SnCr3 (space group Pm-3n, cubic) was studied in PBEsol, where its volume of the unit cell (Z = 2) equals 106.0 Å³.
copper orthoborate (space group P21/c, monoclinic) was studied in r2SCAN+U, where its volume of the unit cell equals 207.0 Å³ and its number of formula units Z equals 2.
ReSm3O8 (space group P21/c, monoclinic) was studied in r²SCAN, where its unit-cell volume (48 atoms) equals 614.4 Å³.
Sn5SSe2Te2 (space group I4mm, tetragonal) was studied in r2SCAN+SOC, where its unit-cell volume equals 589.5 Å³, its number of formula units Z equals 2 and its volume per atom equals 29.48 Å³.
Cd4SeSPo2 (space group I-4, tetragonal) was studied in PET-MAD-S 1.6 (machine-learned potential), where its cell volume equals 513.9 Å³, its number of formula units Z equals 2 and its volume per atom equals 32.12 Å³.
Within PBEsol+SOC, In2Au3PdCa2 (space group P3m1, trigonal) is found to have a unit cell volume (8 atoms) of 168.5 Å³.
Cu16AuAg3Hf4 (space group P-43m, cubic) was studied in r²SCAN, where its unit cell volume equals 328.0 Å³, its number of formula units Z equals 1 and its volume per atom equals 13.67 Å³.
TaSiCSn (space group Pmm2, orthorhombic) was studied in PET-MAD-S 1.6 (machine-learned potential), where its unit cell volume (Z = 1) equals 67.25 Å³ and its volume per atom equals 16.81 Å³.